{"compound": "Gd2Ru5Ga9", "space_group": "I4/mmm", "method": "DFT-r2SCAN", "conventional cell volume (Z = 2) [Å³]": 507.5}
{"compound": "CsBiSeS", "space_group": "R3m", "method": "r2SCAN+rVV10", "conventional cell volume (hexagonal axes, Z = 3) [Å³]": 381.4, "volume per atom [Å³]": 31.78}